DFT results

Zr8C4O3 (C2/m, no. 12); r2SCAN with the coupling to phonons; γ (r2SCAN): 19.79 mJ/(mol K²)
Pr5Co2B6 (R-3m); r2SCAN with the coupling to phonons; γ (r2SCAN): 9.71 mJ/(mol K²)
Cu2ZrIn (Fm-3m, no. 225); r2SCAN with the coupling to phonons; γ (r2SCAN): 4.00 mJ/(mol K²)
Ti2NbCN2 (P-3m1, no. 164); r2SCAN with the coupling to phonons; γ (r2SCAN): 6.72 mJ/(mol K²)
NiZnGa (P63/mmc, no. 194); r2SCAN with the coupling to phonons; γ (r2SCAN): 1.98 mJ/(mol K²)
SmZn2 (Imma, no. 74); r2SCAN with the coupling to phonons; γ (r2SCAN): 9.34 mJ/(mol K²)
Nd7Th (Fm-3m, no. 225); r2SCAN with the coupling to phonons; γ (r2SCAN): 47.94 mJ/(mol K²)
L12 ScRh3; r2SCAN with the coupling to phonons; γ (r2SCAN): 12.78 mJ/(mol K²)
ScHf (P-6m2, no. 187); r2SCAN with the coupling to phonons; γ (r2SCAN): 11.24 mJ/(mol K²)
Zr2MoIn (P4/mmm, no. 123); r2SCAN with the coupling to phonons; γ (r2SCAN): 7.75 mJ/(mol K²)